DFT results

VTa2N3 (R32) was studied in PBEsol+DMFT, where its electronic specific-heat coefficient γ equals 0.630 mJ/(mol K²).
Sr2Pd3AgAl4 (P-4m2) was studied in r2SCAN meta-GGA, where its distance to the convex hull equals 62 meV per atom, its cohesion energy equals 3.94 eV/atom, its density of states at the Fermi level equals 0.52 per eV per atom, its bare linear specific-heat coefficient γb equals 12.3 mJ/(mol K²) and its ρ_calc equals 5.75 g/cc.
Cr2MnC2 (Cmcm) was studied in r2SCAN meta-GGA, where its distance to the convex hull equals 68 meV per atom, its cohesion energy equals 5.04 eV/atom, its density of states at the Fermi level equals 0.56 per eV per atom, its bare linear specific-heat coefficient γb equals 6.55 mJ/(mol K²) and its ρ_calc equals 6.69 g/cc.
Within PBEsol+DMFT, CoCu2 (C2/m) is found to have an electronic specific-heat coefficient γ of 50.85 mJ/(mol K²).
Ni3Ga7 (Im-3m) was studied in r2SCAN meta-GGA, where its heat capacity Cv at 50 K equals 77 J/(mol K), its heat capacity Cv at 100 K equals 164 J/(mol K), its heat capacity Cv at 200 K equals 221 J/(mol K), its heat capacity Cv at 298 K equals 236 J/(mol K), its heat capacity Cv at 600 K equals 246 J/(mol K) and its heat capacity Cv at 1000 K equals 248 J/(mol K).
Within r2SCAN meta-GGA, BaPdAgSn2 (I-4m2) is found to have a distance to the convex hull of 39 meV per atom, a cohesion energy of 3.67 eV/atom, a density of states at the Fermi level of 0.48 per eV per atom, a bare linear specific-heat coefficient γb of 5.70 mJ/(mol K²), a ρ_calc of 7.53 g/cc and a ΔEf with SOC of -0.558 eV/atom.
Ba2CeUAs4 (P2/m) was studied in r2SCAN+rVV10, where its distance to the convex hull equals 0.0 meV per atom, its cohesion energy equals 4.76 eV/atom, its density of states at the Fermi level equals 0.81 per eV per atom, its bare linear specific-heat coefficient γb equals 15.20 mJ/(mol K²), its ρ_calc equals 6.48 g/cc and its ΔEf with SOC equals -1.389 eV/atom.
Ca2YMgSe4 (P2/m) was studied in r2SCAN meta-GGA, where its distance to the convex hull equals 63 meV per atom, its cohesion energy equals 4.50 eV/atom, its density of states at the Fermi level equals 0.26 per eV per atom, its bare linear specific-heat coefficient γb equals 4.96 mJ/(mol K²) and its ρ_calc equals 4.39 g/cc.
Within r2SCAN meta-GGA, Gd3InO6 (R-3) is found to have a heat capacity Cv at 50 K of 37 J/(mol K), a heat capacity Cv at 100 K of 94 J/(mol K), a heat capacity Cv at 200 K of 171 J/(mol K), a heat capacity Cv at 298 K of 206 J/(mol K), a heat capacity Cv at 600 K of 237 J/(mol K) and a heat capacity Cv at 1000 K of 245 J/(mol K).
Within r2SCAN meta-GGA, LaRh3B2 (P6/mmm) is found to have an entropy of lattice vibrations at 50 K of 18.0 J/(mol K), an entropy of lattice vibrations at 100 K of 57.6 J/(mol K), an entropy of lattice vibrations at 200 K of 124.8 J/(mol K), an entropy of lattice vibrations at 298 K of 174.0 J/(mol K), an entropy of lattice vibrations at 600 K of 271.2 J/(mol K) and an entropy of lattice vibrations at 1000 K of 345.6 J/(mol K).
UCrB4 (Pbam) was studied in r2SCAN meta-GGA, where its distance to the convex hull equals 0.0 meV per atom, its cohesion energy equals 6.19 eV/atom, its density of states at the Fermi level equals 0.42 per eV per atom, its bare linear specific-heat coefficient γb equals 6.00 mJ/(mol K²), its ρ_calc equals 9.40 g/cc and its ΔEf with SOC equals -0.594 eV/atom.
Ca2ZnGa (P4/mmm) was studied in r2SCAN meta-GGA, where its distance to the convex hull equals 47 meV per atom, its cohesion energy equals 2.48 eV/atom, its density of states at the Fermi level equals 0.51 per eV per atom, its bare linear specific-heat coefficient γb equals 4.84 mJ/(mol K²) and its ρ_calc equals 3.67 g/cc.
CrFeRh2 (Pmmm) was studied in r2SCAN meta-GGA, where its cohesion energy equals 4.92 eV/atom, its density of states at the Fermi level equals 0.57 per eV per atom, its bare linear specific-heat coefficient γb equals 5.40 mJ/(mol K²) and its ρ_calc equals 9.83 g/cc.
Within r2SCAN meta-GGA, V12PtSn3 (Pmmm) is found to have a distance to the convex hull of 38 meV per atom, a cohesion energy of 4.68 eV/atom, a density of states at the Fermi level of 0.98 per eV per atom, a bare linear specific-heat coefficient γb of 37.0 mJ/(mol K²), a ρ_calc of 8.01 g/cc and a ΔEf with SOC of -0.208 eV/atom.
rhombohedral GdOF was studied in r2SCAN meta-GGA, where its entropy of lattice vibrations at 50 K equals 4.5 J/(mol K), its entropy of lattice vibrations at 100 K equals 18.3 J/(mol K), its entropy of lattice vibrations at 200 K equals 47.4 J/(mol K), its entropy of lattice vibrations at 298 K equals 70.8 J/(mol K), its entropy of lattice vibrations at 600 K equals 118.5 J/(mol K) and its entropy of lattice vibrations at 1000 K equals 155.7 J/(mol K).
Cu4Au5Zn4 (I4/m) was studied in r2SCAN meta-GGA, where its distance to the convex hull equals 21 meV per atom, its cohesion energy equals 3.10 eV/atom, its density of states at the Fermi level equals 0.26 per eV per atom, its bare linear specific-heat coefficient γb equals 7.9 mJ/(mol K²), its ρ_calc equals 13.06 g/cc and its ΔEf with SOC equals -0.145 eV/atom.